LDA predicts that CaMoO4 (I41/a) has a volume of the conventional unit cell (24 atoms) of 291.7 Å³. r2SCAN predicts that Mo2Zn9Al3 (P-3m1) has a volume of the conventional unit cell (Z = 1) of 221.9 Å³ and a volume per atom of 15.85 Å³. PBEsol predicts that L10 CoNi (P4/mmm) has a volume of the conventional unit cell of 20.73 Å³, a number of formula units Z of 1 and a volume per atom of 10.37 Å³. LDA predicts that SrTiO3 (P4mm) has a volume of the conventional unit cell of 57.59 Å³ and a number of formula units Z of 1. MACE-MPA-0 (machine-learned potential) gives Y2BiO2 (Fmmm) a volume of the conventional unit cell (20 atoms) of 410.8 Å³ and a volume per atom of 20.54 Å³. LDA predicts that SnGe3 (P3m1) has a volume of the conventional unit cell (8 atoms) of 199.7 Å³ and a volume per atom of 24.96 Å³. r2SCAN predicts that NaIrSe2 (P-3m1) has a volume of the conventional unit cell of 82.08 Å³, a number of atoms in the cell of 4 and a volume per atom of 20.52 Å³. HSE06 predicts that Sc6InN7 (Immm) has a volume of the conventional unit cell (28 atoms) of 321.4 Å³. r2SCAN gives Mg2Hg5S5Se2 (Cm) a volume of the conventional unit cell of 727.6 Å³ and a number of atoms in the cell of 28. PBE gives Pt2Cu (I4/mmm) a volume of the conventional unit cell (6 atoms) of 86.67 Å³. PBEsol predicts that RbYSnBr6 (P312) has a volume of the conventional unit cell of 352.1 Å³, a number of atoms in the cell of 9 and a volume per atom of 39.13 Å³. r2SCAN predicts that Tl2TiF6 (P63mc) has a volume of the conventional unit cell of 301.7 Å³ and a number of atoms in the cell of 18.